DFT results

O3-NaTiS2 [R-3m] by HSE06 => calculated band gap 1.81 eV
zinc-blende CdSe [F-43m] by AM05 => calculated band gap 0.56 eV; vs experiment: band gap 1.7 eV (zincblende, 300 K)
tetragonal HgS [P4_2/mnm] by HSE06 => calculated band gap 0.53 eV; vs experiment: HgS (P3121): band gap 2.0 eV (red form)
Mn5Ge, (100) slab, ~7 Å thick, outermost Mn replaced by Cu by HSE12s => calculated band gap 0.00 eV